Simulation summary

Formula & Symmetry & Case & Functional & Calculated energy gap [eV] & expt. \\
\hline
ordered Na$_{2.5}$Li$_{1.5}$TiS$_{4}$ & No. 15 & - & r²SCANh & 3.31 & - \\
CaO$_{4}$U & No. 166 & - & DFT-HSE06 & 3.80 & - \\
rock salt ClRb & - & - & PBE+D3(BJ) & 5.00 & band gap = 8.5 eV (rock salt, mostly low-temperature values) \\
AcAlO$_{3}$ & No. 221 & - & DFT-HSE06 & 5.59 & - \\
Ag$_{2}$Cl$_{4}$Zn & No. 121 & - & HSEsol & 3.76 & - \\
GePb$_{2}$S$_{4}$ & No. 4 & - & r²SCAN+rVV10 & 1.98 & GePb2S4 (α, monoclinic, P21/c): band gap = 2.29 eV \\
Ga2AlP3 & I-4m2 & +2% biaxial strain in the (110) plane, other dimensions held & HSE06@PBE & 2.19 & - \\
CsCl-type InSb & No. 221 & - & LAK & 0.00 & InSb (zincblende, F-43m): band gap = 0.18 eV (298 K) \\
Ba$_{2}$La$_{6}$O$_{11}$ & No. 166 & - & DFT-HSE06 & 4.47 & - \\
BO$_{4}$ScSn & No. 62 & - & DFT-HSE06 & 3.94 & - \\
Ag$_{11}$Al$_{6}$Ba$_{2}$ & No. 166 & non-spin-polarized & DFT-r2SCAN & 0.00 & - \\
OZn & - & - & HSEsol & 2.40 & band gap = 3.37 eV (wurtzite) \\
LiBeN & P21/c & - & DFT-HSE06 & 3.92 & - \\
Cd$_{5}$MgS$_{5}$Se & No. 157 & - & HSE06@PBE & 2.23 & - \\
CdCl$_{6}$W & No. 187 & - & DFT-HSE06 & 1.79 & - \\
F$_{4}$Fe$_{2}$O$_{2}$Zn & No. 12 & - & r²SCAN+rVV10 & 0.87 & - \\
W2Mo2Se3Te5 & P3m1 & - & optB88-vdW & 0.00 & - \\
As$_{2}$PdSe$_{6}$Tl$_{2}$ & No. 147 & - & DFT-HSE06 & 0.54 & - \\
Cd$_{5}$Cl$_{2}$Te$_{4}$ & No. 160 & - & G0W0 with spin-orbit coupling & 1.66 & - \\
FLi & - & 1.5 GPa & GW (G0W0@PBEsol) & 13.67 & FLi (rock-salt, Fm-3m) at ambient pressure: band gap = 14.0 eV (approximate) \\
Pd & Fm-3m & +2.25% biaxial strain in the (001) plane & DFT-r2SCAN & 0.00 & unstrained Pd (Fm-3m): band gap = 0 eV (a metal, no gap) \\
OSr & No. 194 & - & DFT-HSE06 & 4.99 & OSr (Fm-3m): band gap = 5.8 eV \\
α-SSn & No. 62 & - & rev-vdW-DF2 & 0.82 & band gap = 1.1 eV \\
ClCsF$_{3}$KSn & No. 11 & - & DFT-HSE06 & 4.67 & - \\